At the EAM (force field) level, Mo1 W5 in Cmmm, no. 65 shows a unit-cell volume of 190.5 Å³ and a number of formula units Z of 2.
According to r2SCAN+U, Br6 Cs1 Np1 Rb1 in P-31c, no. 163 has a cell volume V (Z = 2) of 791.1 Å³.
According to r2SCAN+U+rVV10, V$_2$O$_5$ (vanadium(V) oxide) in Pnma, no. 62 has a unit cell volume (Z = 4) of 340.2 Å³.
According to PET-OMat-S (machine-learned potential), La3 Sr1 Zn2 in P4/mmm, no. 123 has a unit cell volume (6 atoms) of 198.0 Å³.
According to HSE06, Al3 La1 Zn1 in I-4m2, no. 119 has a cell volume (10 atoms) of 207.6 Å³.
At the optB86b-vdW level, Ba2 Ga1 Te5 Y1 in Cmc2$_1$, no. 36 shows a unit-cell volume (36 atoms) of 1259 Å³ and a volume per atom of 34.97 Å³.
According to HSE06, Ag1 Bi2 Cu1 O4 in C2/m, no. 12 has a cell volume of 287.5 Å³ and a number of atoms in the cell of 16.
According to HSE06, ordered Sr$_2$Al$_{2.5}$Ga$_{0.5}$ in Amm2, no. 38 has a cell volume (20 atoms) of 601.7 Å³.
At the r2SCAN level, Co2PdPtSi2 in P4mm shows a unit cell volume (6 atoms) of 75.24 Å³.
At the PBEsol level, Al3 As3 In2 P2 in Imm2, no. 44 shows a unit cell volume (20 atoms) of 476.1 Å³.
At the r2SCAN level, Mg3 Mn1 Pd4 in P4/mmm, no. 123 shows a conventional cell volume (Z = 1) of 124.0 Å³.
According to r2SCAN, Ag2CdI4 in I-42m has a cell volume (Z = 2) of 539.7 Å³ and a volume per atom of 38.55 Å³.
At the SCAN level, Ho1 Pt3 in Pm-3m, no. 221 shows a unit-cell volume of 66.00 Å³, a number of atoms in the cell of 4 and a volume per atom of 16.50 Å³.
At the PET-OMAD-S (machine-learned potential) level, Ag1 W4 in I4/m, no. 87 shows a unit cell volume of 159.5 Å³ and a number of atoms in the cell of 10.
According to PBEsol, Ca3Al in Pm-3m has a unit cell volume (4 atoms) of 122.7 Å³.
According to r2SCAN, Y4Mn3Co3Al2 in C2/m has a unit cell volume (24 atoms) of 438.5 Å³.
At the optB86b-vdW level, WMoN2 in Pmm2 shows a unit cell volume (4 atoms) of 40.65 Å³.
At the r2SCAN level, S3 Sn1 Th1 in P2$_1$/m, no. 11 shows a volume of the unit cell of 253.7 Å³ and a number of atoms in the cell of 10.
According to MACE-MPA-0 (machine-learned potential), Al1 O3 Sc1 in C2/m, no. 12 has a unit cell volume (20 atoms) of 231.2 Å³.
At the PBE+D3(BJ) level, B5 In3 N8 in Imm2, no. 44 shows a conventional cell volume of 338.5 Å³ and a number of formula units Z of 2.
At the HSEsol level, KGeSb in R3m shows a volume of the unit cell (hexagonal axes) of 280.0 Å³ and a number of formula units Z of 3.
At the r2SCAN+D3(BJ)-ATM level, LiTaF$_6$ (lithium hexafluorotantalate) in Fm-3m, no. 225 shows a volume of the conventional unit cell of 474.0 Å³, a number of formula units Z of 4 and a volume per atom of 14.81 Å³.
According to SevenNet-0 (machine-learned potential), C1 Cs1 N5 O2 in Cc, no. 9 has a unit cell volume (36 atoms) of 684.5 Å³.
According to PET-OMAD-S (machine-learned potential), Ni3 Sn4 in C2/m, no. 12 has a cell volume (14 atoms) of 244.2 Å³ and a volume per atom of 17.44 Å³.
At the r2SCAN level, Zr2Pt2Ga in C2/c shows a conventional cell volume of 359.3 Å³, a number of atoms in the cell of 20 and a volume per atom of 17.96 Å³.
According to r2SCAN, Bi$_2$CuO$_4$ (copper bismuthate) in I4/mmm, no. 139 has a cell volume V (Z = 2) of 191.9 Å³.
According to LAK, Mg2Cd2Se3Te in Cm has a unit cell volume (16 atoms) of 482.5 Å³.
At the r2SCAN level, Ga2 Hf3 N2 Nb1 in P3m1, no. 156 shows a cell volume V of 120.5 Å³ and a number of formula units Z of 1.
At the r2SCAN level, Fe1 Si1 W1 in Ama2, no. 40 shows a unit cell volume (Z = 8) of 293.8 Å³.
At the PBEsol level, Cs2CuCl3Br in I4mm shows a volume of the unit cell of 419.8 Å³ and a number of formula units Z of 2.
According to r2SCAN, Ba2Cu3O4Cl2 in I4/mmm has a conventional cell volume (22 atoms) of 427.2 Å³.
At the r2SCAN level, Be2 Cd2 Se1 Te3 in Fmm2, no. 42 shows a unit-cell volume of 862.2 Å³ and a number of formula units Z of 4.